1. HfZr7 (space group Immm), +1.2% biaxial strain in the (100) plane: r2SCAN volume per atom 23.5 Å^3/atom
2. Ti₂V₄Si₃C₃ (space group C2/c): r2SCAN titanium electric field gradient (Vzz) -0.47 ×10²¹ V/m², EFG asymmetry parameter η at the Ti site 0.46, absolute value of eQV_zz/h at the titanium nucleus 2.78 MHz, highest nuclear quadrupole resonance frequency of titanium 0.583 MHz
3. SrMg9Cu3 (space group C2/m): r2SCAN 4d-projected local density of states at the Fermi level per eV per strontium atom 1.36, 3d-projected local density of states at the Fermi level per eV per copper atom 0.075
4. Rb₂IrCl₆ (space group Fm-3m): HSE06 theoretical band gap 1.03 eV
5. Ag₂Al₃ (space group P-1): r2SCAN DOS at EF 0.31 per eV per atom
6. α-silver aluminate, Cl dopant on an O site (Cl_O): HSE06 (remark: further charges may be stable) (+/0) level relative to the valence band maximum 2.73 eV, (+/0) level's depth below the conduction band minimum 0.07 eV
7. Y5Ni2Bi (space group I4/mcm), (001) surface, ending in half a plane of Bi over 2 Y: r2SCAN perpendicular relaxation of the outermost bismuth atoms away from the slab's central plane -0.10 Å
8. Cs₂CuCmCl₆ (space group Fm-3m): HSE06 theoretical band gap 4.23 eV
9. VCrRu (space group Amm2): r2SCAN + spin-orbit coupling magnetocrystalline anisotropy coefficient 0.26 MJ/m³, magnetocrystalline anisotropy (MCA) 0.032 meV per magnetic atom, anisotropy field 2.1 T, magnetic hardness parameter κ 1.83, upper bound on (BH)_max 20 kJ/m³, spin-only saturation magnetization μ₀M_s 0.31 T
10. Ba₄ZnAu (space group P4/mmm): r2SCAN+D4+SOC heat of formation -0.25 eV atom⁻¹
11. Be₂Hg₆S₅Se₃ (space group P3m1): PET-OMat-S+D3(BJ) (machine-learned potential) (remark: without LO-TO splitting) highest-frequency Γ mode without LO–TO splitting 625 cm-1
12. Sr₃AuN (space group Pm-3m): PET-OMAD-S (machine-learned potential) volume per atom 26.5 Å^3/atom